Computed values

According to r²SCAN+rVV10, KNaPuSe3 (space group P21/m) has a sizes of spin moments (with spin-orbit coupling, Pu) of 3.96 μB and a net spin moment (with spin-orbit coupling) of 3.87 μB per formula unit.

According to r²SCAN+rVV10, Rb3BiPu3S8 (space group R-3m) has a sizes of spin moments (with spin-orbit coupling, Pu) of 4.32 μB and a net spin moment (with spin-orbit coupling) of 13.55 μB per formula unit.

At the r2SCAN level, Ba2Pt3NbO12 (space group C2) shows a sizes of spin moments (with spin-orbit coupling, Pt) of 0.27 μB and a net spin moment (with spin-orbit coupling) of 2.60 μB per formula unit.

At the r2SCAN level, LaPtAlO6 (space group P312, no. 149) shows a sizes of spin moments (with spin-orbit coupling, Pt) of 0.47 μB and a sizes of spin moments (with spin-orbit coupling, O) of 0.16 μB.